Calculations on Sr2MgPt4Zn3 in P-4m2 with DFT (r2SCAN) yield a unit cell volume (10 atoms) of 197.6 Å³ and a volume per atom of 19.76 Å³.